Calculated properties

Calculations on ScPo (scandium polonide) in P63/mmc, #194 with G0W0 from r²SCAN yield a τe at 2 eV (G₀W₀) of 1.3 fs, a single-shot GW inelastic MFP of excited electrons at 2 eV of 0.3 nm, a single-shot GW inelastic MFP of excited electrons at 5 eV of 0.5 nm, a G0W0 hole lifetime at 2 eV of 13.3 fs and a hole IMFP at 2 eV (G0W0) of 6.5 nm.